DFT results

- TiZrCoSi2 [F222]: N12 unit cell volume 297.7 Å³, number of formula units Z 4